First-principles data

* Ag2HgGeSe2S2 (C2): perturbation theory (r2SCAN) high-frequency dielectric constant ε∞ used in the AMSET calculation 9.2
* rutile-type MgH2, temperature: 300, bands: hse06, carriers: electrons, doping: 19: perturbation theory (r2SCAN) high-frequency dielectric constant ε∞ used in the AMSET calculation 3.6
* ThAl4C4 (I4/m, no. 87), temperature: 900, bands: hse06, carriers: electrons, doping: 19: perturbation theory (r2SCAN) high-frequency dielectric constant ε∞ used in the AMSET calculation 11.6
* Sn2SeS (P21/m, no. 11), temperature: 600, bands: hse06, carriers: holes, doping: 19: perturbation theory (r2SCAN) high-frequency dielectric constant ε∞ used in the AMSET calculation 13.8
* kesterite Cu2ZnSnS4: perturbation theory (r2SCAN) high-frequency dielectric constant ε∞ used in the AMSET calculation 9.3
* BeAs2 (I4122, no. 98): perturbation theory (r2SCAN) high-frequency dielectric constant ε∞ used in the AMSET calculation 14.8